Computed values

Task: estimate the HSE06 hybrid DFT result for RaMoN3 (space group C2/m).
Answer: calculated least direct gap 1.36 eV, calculated band gap with spin-orbit coupling 1.24 eV and calculated least direct gap with spin-orbit coupling 1.36 eV

Q: What does HSE06 hybrid DFT give for Pb3CdSe4 (space group R-3m)?
A: The calculated least direct gap is 0.89 eV, the calculated band gap with spin-orbit coupling is 0.46 eV and the calculated least direct gap with spin-orbit coupling is 0.46 eV.

Q: What does r2SCAN+rVV10 give for Ba2AlSbSe5 (space group Cmc2_1)?
A: The calculated least direct gap is 1.89 eV and the calculated band gap with spin-orbit coupling is 1.53 eV.

Q: What does HSE06 hybrid DFT give for HgO2 (space group Pbca)?
A: The calculated least direct gap is 2.15 eV, the calculated band gap with spin-orbit coupling is 1.72 eV and the calculated least direct gap with spin-orbit coupling is 2.07 eV.

Q: What does HSE06 hybrid DFT give for C13H13NO2 (space group Cc)?
A: The calculated least direct gap is 4.65 eV and the calculated band gap with spin-orbit coupling is 4.63 eV.

Task: estimate the HSE06 hybrid DFT result for titanite-type CaGe2O5 (space group C2/c).
Answer: calculated least direct gap 4.75 eV

Q: What does HSE06 hybrid DFT give for Mo4O11 (space group P1)?
A: The calculated least direct gap is 0.63 eV.

Task: estimate the HSE06 hybrid DFT result for Gd2W2O9 (space group Cmcm).
Answer: calculated least direct gap 3.64 eV and calculated band gap with spin-orbit coupling 3.49 eV

Q: What does HSE06 hybrid DFT give for Li2NiSnO4 (space group P2/m)?
A: The calculated least direct gap is 3.80 eV and the calculated band gap with spin-orbit coupling is 3.79 eV.

Q: What does HSE06 hybrid DFT give for CH3N2ORb (space group Pbca)?
A: The calculated least direct gap is 5.95 eV and the calculated band gap with spin-orbit coupling is 5.95 eV.

Task: estimate the HSE06 hybrid DFT result for K2ReBr2Cl4 (space group C2/m).
Answer: calculated least direct gap 3.01 eV

Q: What does r2SCAN+rVV10 give for ordered Sr0.5Ca0.5InBr3 (space group R3)?
A: The calculated least direct gap is 3.75 eV.

Q: What does HSEsol give for HfV2O6 (space group Pbcn)?
A: The calculated least direct gap is 1.97 eV, the density is 7.03 g/cm³ and the energy above competing phases is 8 meV/atom.

Task: estimate the HSE06 hybrid DFT result for Hg3ZnCl8 (space group R-3m).
Answer: calculated least direct gap 3.40 eV, calculated band gap with spin-orbit coupling 3.37 eV and calculated least direct gap with spin-orbit coupling 3.37 eV

Q: What does HSE06 hybrid DFT give for FrScF4 (space group Cmcm)?
A: The calculated least direct gap is 8.36 eV, the calculated band gap with spin-orbit coupling is 7.92 eV and the calculated least direct gap with spin-orbit coupling is 7.97 eV.

Q: What does HSE06 hybrid DFT give for KHgCl3 (space group Pnma)?
A: The calculated least direct gap is 4.10 eV.

Task: estimate the HSE06 hybrid DFT result for TlBaCeBr6 (space group P-31c).
Answer: calculated least direct gap 4.69 eV

Q: What does HSE06 hybrid DFT give for InGa3S4 (space group P63/mmc)?
A: The calculated least direct gap is 2.25 eV.

Q: What does HSE06 hybrid DFT give for TaF5 (space group Pnma)?
A: The calculated least direct gap is 7.97 eV, the calculated band gap with spin-orbit coupling is 7.90 eV and the calculated least direct gap with spin-orbit coupling is 7.93 eV.

Q: What does HSE06 hybrid DFT give for a random alloy of Mo0.738Cr0.262Si2 (space group P6222)?
A: The calculated least direct gap is 1.17 eV and the calculated gap bowing is -0.11 eV.

Q: What does HSE06 hybrid DFT give for RaIn2F8 (space group C2/m)?
A: The calculated least direct gap is 5.87 eV, the calculated band gap with spin-orbit coupling is 5.86 eV and the calculated least direct gap with spin-orbit coupling is 5.86 eV.

Task: estimate the HSE06 hybrid DFT result for NaBa3US6 (space group R-3c).
Answer: calculated least direct gap 2.72 eV

Task: estimate the HSE06 hybrid DFT result for CeAgTeSe (space group R-3m).
Answer: calculated least direct gap 2.42 eV

Q: What does HSE06 hybrid DFT give for AgCu2VSe4 (space group P-42m)?
A: The calculated least direct gap is 1.93 eV.